BiB2Se6 in P-1 by r2SCAN+rVV10 => unit cell volume (72 atoms) 1909 Å³
Ru in R-3m by EAM (force field) => unit cell volume (hexagonal axes, 9 atoms) 126.5 Å³, volume per atom 14.05 Å³
Cu4C4N4SeS3 in R3m by DFT (PBEsol) => cell volume V (hexagonal axes) 825.5 Å³, number of atoms in the cell 48
CuTcO4 in Pna21 by r2SCAN+U+rVV10 => cell volume V 361.0 Å³, number of formula units Z 4
WSSe in P-6m2 by GFN1-xTB (tight binding) => conventional cell volume (12 atoms) 214.9 Å³
V2TiScP2 in I4mm by DFT (PBEsol) => unit cell volume (12 atoms) 168.8 Å³
B2 CdTm by OFR2 => unit-cell volume 48.16 Å³, number of atoms in the cell 2
SnGeO4 in P-42_1m by MACE-MPA-0+D3(BJ) (machine-learned potential) => cell volume V (12 atoms) 131.1 Å³
AuCuSr4Sb2 in P4/mmm by MN15 => unit cell volume (8 atoms) 246.1 Å³
IrRbF6 in R-3m by DFT (PBEsol) => unit cell volume (hexagonal axes, Z = 3) 395.0 Å³, volume per atom 16.46 Å³
MnCoBiSb3 in Pm by DFT (PBE) => volume of the unit cell (Z = 1) 132.9 Å³
CaAl2C2 in P-3m1 by DFT (PBEsol) => unit cell volume 64.10 Å³, number of atoms in the cell 5
AlScCl6 in R-3 by PET-OMat-S (machine-learned potential) => volume of the conventional unit cell (hexagonal axes) 559.4 Å³, number of atoms in the cell 24, volume per atom 23.31 Å³
In4IrBa in Pmma by DFT (r2SCAN) => volume of the unit cell 307.8 Å³, number of atoms in the cell 12
TiZrC2 in P4/mmm by PW91 => unit cell volume 46.92 Å³, number of formula units Z 1
Bi2AuLiSe4 in P2/m by DFT (PBEsol) => unit cell volume (Z = 1) 188.4 Å³
eta-Mn3N2 in I4/mmm by PET-OMat-S (machine-learned potential) (remark: not the ground state) => conventional cell volume 97.01 Å³, number of atoms in the cell 10, volume per atom 9.701 Å³
Sr2SbI in P6_3/mmc by r2SCAN+rVV10 => unit cell volume 317.0 Å³, number of formula units Z 2
Zn2Hg2S3Se in R3m by DFT (PBEsol) => unit cell volume (hexagonal axes) 554.2 Å³, number of formula units Z 3
Nb4In3Bi8AsO28 in P2/m by hybrid DFT (HSE06) => unit cell volume 608.5 Å³, number of atoms in the cell 44
IrTh3Se2 in C2/m by DFT (r2SCAN) => unit-cell volume 660.2 Å³, number of atoms in the cell 24
Ti4Pt3Cu in Pmmm by EAM (force field) => unit-cell volume 125.1 Å³, number of formula units Z 1, volume per atom 15.64 Å³
Cu2InS3 in Fdd2 by DFT (r2SCAN) => cell volume V 1901 Å³, number of atoms in the cell 96, volume per atom 19.80 Å³
Zr2WHfC4 in R-3m by PET-MAD-S 1.6 (machine-learned potential) => volume of the conventional unit cell (hexagonal axes) 291.0 Å³, number of formula units Z 3
TaTlF6 in Pa-3 by DFT (r2SCAN) => cell volume V (Z = 4) 563.8 Å³, volume per atom 17.62 Å³
Mg2Pt5Si3 in P4/mbm by r2SCAN+rVV10 => conventional cell volume (20 atoms) 306.2 Å³
Bi2SrO4 in P2_1/m by r2SCAN+rVV10 => unit-cell volume (28 atoms) 503.2 Å³
Cu2MgSiSeTe3 in Cm by SevenNet-l3i5 (machine-learned potential) => volume of the unit cell 430.6 Å³, number of atoms in the cell 16, volume per atom 26.91 Å³
zinc blende BeSe in F-43m by PBE0 => conventional cell volume (8 atoms) 136.7 Å³
Al2GaAs2Sb in I-4m2 by PET-OMAD-S (machine-learned potential) => conventional cell volume (12 atoms) 298.1 Å³
GaIn5P6 in C2/m by PET-MAD-S 1.6 (machine-learned potential) => cell volume V 496.9 Å³, number of formula units Z 2
SnGeTe2 in R-3m by mBEEF => volume of the conventional unit cell (hexagonal axes) 687.6 Å³, number of formula units Z 6, volume per atom 28.65 Å³